Compound, Symmetry, System, Theory, Remark, ε(0), measured
CuNb3O8, "P21/c, no. 14", -, r²SCAN, -, 41.0, -
barium metatantalate, "P-31m, no. 162", "biaxial ε_∥ = +3%, (11-20) plane", PBEsol, -, 18.7, BaTa2O6 (phase not stated): static permittivity = 22 (film)
CsRbLiInH6, "P3m1, no. 156", "+1.6% (0001) biaxial strain, out-of-plane dimension fixed", r²SCAN, -, 10.4, -
Rb3InS3, C2/m, -, r2SCAN and r2SCAN+rVV10, -, 6.9, -
Rb2HOBr, "P21/m, no. 11", -0.5% strain applied along the [001] axis, PBEsol, -, 6.6, -
Na4GaI3Cl2, Cm, -, PBEsol, -, 11.6, -
KCaI2Br, "P1, no. 1", "biaxial ε_∥ = +3%, (001) plane", r²SCAN, -, 6.1, -
marcasite-type FeSe2, Pnnm, -, r²SCAN, -, 23.1, -
BaSr3Bi2O, "I4mm, no. 107", -, r2SCAN and r2SCAN+rVV10, -, 17.7, -
LaSO3Cl, "P21/m, no. 11", -, r²SCAN, -, 8.7, -
Zr3Pd4Bi2As2, "I-42m, no. 121", -, PBEsol, doubtful, 24.7, -
chromic anhydride, "Ama2, no. 40", -, r2SCAN and r2SCAN+rVV10, -, 6.4, -
Ba2HfSe2S2, "I4/mmm, no. 139", -, r2SCAN and r2SCAN+rVV10, -, 25.4, -
NaEuAsS4, "Ama2, no. 40", -, PBEsol+U, -, 10.4, -
NaSm3GeS7, P63, -, r²SCAN, -, 15.7, -
CdHgMg4S6, "P3m1, no. 156", -, PBEsol, doubtful, 8.8, -